Calculated properties

Fe₅Sn in Cmmm was studied in r2SCAN, where its real relative permittivity (n² − k²) at 633 nm equals -4.5 and its optical dielectric constant (imaginary part, 633 nm) equals 18. CaLaZn2 in Fm-3m was studied in r2SCAN, where its real relative permittivity (n² − k²) at 633 nm equals -3.9 and its optical dielectric constant (imaginary part, 633 nm) equals 21. Ba₃Ag₉In₂ in Immm was studied in r2SCAN, where its real relative permittivity (n² − k²) at 633 nm equals -9.4 and its optical dielectric constant (imaginary part, 633 nm) equals 13. Within r2SCAN, Zr₂Ir₃Pt₃ in Pmmm is found to have a real relative permittivity (n² − k²) at 633 nm of 11 and an optical dielectric constant (imaginary part, 633 nm) of 21. Within r2SCAN, TiW₂Ir₉ in P4/mmm is found to have a real relative permittivity (n² − k²) at 633 nm of 18 and an optical dielectric constant (imaginary part, 633 nm) of 49. Within r2SCAN, YPdPt in Cmcm is found to have a real relative permittivity (n² − k²) at 633 nm of -0.72 and an optical dielectric constant (imaginary part, 633 nm) of 16. Within r2SCAN, Nd₂MoC₂ in P4₂/mnm is found to have a real relative permittivity (n² − k²) at 633 nm of 2.6 and an optical dielectric constant (imaginary part, 633 nm) of 15. Within r2SCAN, Ca3RhC4 in C2/m is found to have a real relative permittivity (n² − k²) at 633 nm of 5.7 and an optical dielectric constant (imaginary part, 633 nm) of 5.1.